First-principles data

Formula & Symmetry & System & Method & Result \\
\hline
ZnMnF6 & R-3 & on the lattice of ZnIrF6 & DFT (r2SCAN) & lowest Γ-point phonon frequency excluding acoustic modes (imaginary reported as negative) 108.0 cm⁻¹ \\
Ti$_{3}$Co$_{2}$PdSi$_{3}$ & #8 & - & DFT (PBEsol) & near-Fermi-level density of states (DOS, window half-width ≈ 0.2 eV) 0.682 states/eV per atom \\
Sr$_{2}$ZnBiSb & #11 & - & hybrid DFT (HSE06) & calculated E$_{gap}$ 0.0 eV \\
ThCo$_{2}$Ge$_{2}$ & #139 & - & DFT (r2SCAN) & ΔH$_{f}$ -0.6 eV/atom \\